Within r2SCAN+rVV10, orthorhombic CrCuK2S4 (Fddd) is found to have a field gradient Vzz (K) of 0.64 ×10²¹ V/m², a field gradient's asymmetry (K) of 0.24, a quadrupole coupling size (K) of 0.936 MHz, a highest NQR line (K) of 0.472 MHz, a field gradient Vzz (Cu) of -2.88 ×10²¹ V/m² and a field gradient's asymmetry (Cu) of 0.31.
Within r2SCAN meta-GGA, hexagonal BaZnBO3F (P-6) is found to have an energy above hull of 8 meV/atom, a cohesive energy of 5.54 eV/atom and a density of 4.89 g/cm³.
Within PET-OMat-S (machine-learned potential), monoclinic Sc3RbK2Te6 (Cm) is found to have a shear modulus (Hill average) of 16.79 GPa, a Young's modulus (Hill average) of 42.28 GPa, a highest zone-centre vibration of the computed cell of 230.1 cm⁻¹, an energy of mixing from RbScTe2 and KScTe2 in the R3m structure of 2.012 meV/atom, a Poisson's ratio (Hill average) of 0.259 and a longitudinal speed of sound in a polycrystal of 3.442 km/s.
Within r2SCAN+U, PdCrF6 (P-1) is found to have a vibrational free energy (50 K) of 57 meV/atom, a vibrational free energy (100 K) of 55 meV/atom, a vibrational free energy (200 K) of 45 meV/atom, a vibrational free energy (298 K) of 27 meV/atom, a vibrational free energy (600 K) of -67 meV/atom and a vibrational free energy (1000 K) of -249 meV/atom.
Within r2SCAN meta-GGA, orthorhombic Ag2CoSc3 (Cmmm) is found to have a volume of 18.6 Å³ per atom.
Within HSE06 hybrid DFT, tetragonal Al2ZnGeN4 (I-42m) is found to have a volume of 10.8 Å³ per atom.
trigonal ZrSeTe (P3m1) was studied in MS2, where its calculated band gap equals 0.00 eV.
Within DFT (PBEsol), FeCo2Ni5 (P2/m) is found to have a net moment of 1.12 μB per atom.